Simulation summary

compound & symmetry & theory & result \\
\hline
NaPtB & P-6m2 & r2SCAN meta-GGA & minimum plasma frequency over polarization directions 3.28 eV; total solar absorptance of a smooth, flat surface 35 %; quasi-static Q$_{LSPR}$ (−ε$_{1}$/ε$_{2}$) at 633 nm 4.10; reflectance (633 nm) 62 %; visible light transmittance of a film 10 nm thick 64 %; ΔR between polarizations at 633 nm 85 points \\
In$_{2}$ZrBr$_{6}$ & No. 225 & r2SCAN meta-GGA & mean atomic volume 32.9 Å^3/atom \\